Calculated properties

[r²SCAN] O6SnTeYb (P312, #149): ρλ along the worst axis = 101 ×10⁻¹⁶ Ω m²
[r²SCAN] B8ScV3 (P6/mmm, #191): ρλ along the worst axis = 21.2 ×10⁻¹⁶ Ω m²
[r²SCAN] FeNi5Zn4 (P4/mmm, #123): ρλ along the worst axis = 11.8 ×10⁻¹⁶ Ω m², spin polarization P of the electric current = 42 %
[r²SCAN] LaNiSi (P21/c, #14): ρλ along the worst axis = 27.7 ×10⁻¹⁶ Ω m²